First-principles data

According to HSE06+SOC, electron carriers in C6H12Li2O12S2 (P-1, triclinic) (remark: The electrons are so heavy that they may hop rather than move in bands, which the calculation assumes) has a (S²σ/τ)_max at T = 300 K of 4.0 ×10¹⁰ W/(m K² s), a (S²σ/τ)_max at T = 600 K of 2.8 ×10¹⁰ W/(m K² s) and a (S²σ/τ)_max at T = 900 K of 2.0 ×10¹⁰ W/(m K² s). According to r²SCAN, TaMoGaC (P-6m2, hexagonal) has a formation energy of -0.35 eV per atom. According to GGA-PBEsol, Mo2GaC (R3m, rhombohedral) has a DOS near E_F (about ±0.2 eV) of 0.523 states/eV per atom and a mean Fermi speed of 4.599 10⁵ m/s. According to r²SCAN+U, Cu11Mg4O15 (Pmm2, orthorhombic) has a ΔE_hull of 34 meV per atom and a ρ_calc of 5.78 g/cm^3.